Calculated properties

the study of adsorption in BEEF-vdW (on RPBE's structures) gives the (010) surface of CrB-type LaGa [Cmcm] a σ_BEEF-vdW(ΔE_ads(O)) of 0.32 eV.